1. CuAuZn6 (space group P-1): r2SCAN ε_2^inter(3 eV) 17, ε_2^inter(5 eV) 4.1
2. Sc4Pd15Sn (space group P4/mmm): r2SCAN ε_2^inter(0.5 eV) 48, ε_2^inter(0.75 eV) 23, ε_2^inter(1 eV) 14, ε_2^inter(1.25 eV) 17, ε_2^inter(1.5 eV) 21, ε_2^inter(2 eV) 25
3. Mg7Pd2Zn (space group P3m1): r2SCAN ε_2^inter(3 eV) 5.7, ε_2^inter(5 eV) 2.0
4. NbRhGe (space group P-6m2): r2SCAN ε_2^inter(0.5 eV) 44, ε_2^inter(0.75 eV) 29, ε_2^inter(1 eV) 26, ε_2^inter(1.25 eV) 32, ε_2^inter(1.5 eV) 34, ε_2^inter(2 eV) 25
5. BaZn2Sn2 (space group I4/mmm): r2SCAN ε_2^inter(3 eV) 17, ε_2^inter(5 eV) 5.6
6. Li2PaCoH8 (space group P2/m): r2SCAN ε_2^inter(3 eV) 1.8, ε_2^inter(5 eV) 5.8
7. Zr5Sn3S (space group P63/mcm): r2SCAN ε_2^inter(0.5 eV) 56, ε_2^inter(0.75 eV) 42, ε_2^inter(1 eV) 27, ε_2^inter(1.25 eV) 20, ε_2^inter(1.5 eV) 21, ε_2^inter(2 eV) 19
8. Hf2Zn3Ga (space group Fmmm): r2SCAN ε_2^inter(0.5 eV) 35, ε_2^inter(0.75 eV) 26, ε_2^inter(1 eV) 21, ε_2^inter(1.25 eV) 23, ε_2^inter(1.5 eV) 22, ε_2^inter(2 eV) 17